Simulation summary

crystal & symmetry & case & method & modulus of rigidity [GPa] & E-modulus [GPa] \\
\hline
orthorhombic CuYBaS₃ & Cmcm & - & r2SCAN+rVV10 & 34 & 87 \\
V2ReIr & Fm-3m & no spin & r2SCAN & 114 & 302 \\